| Crystal | Space group | Functional | Result |
|---|---|---|---|
| rhombohedral SrRh6Ga12 | R-3m | r2SCAN | unit cell volume (hexagonal axes) 958.7 Å³; number of atoms in the cell 57 |
| cubic InN | - | LDA | unit cell volume 121.0 Å³; number of formula units Z 4 |
| tetragonal Zr4CAs4 | I4/mmm | PET-OMAD-S (machine-learned potential) | unit cell volume (Z = 2) 462.4 Å³; volume per atom 25.69 Å³ |
| LuMnO3 | P63cm | HSEsol | unit cell volume 348.9 Å³; number of atoms in the cell 30; volume per atom 11.63 Å³ |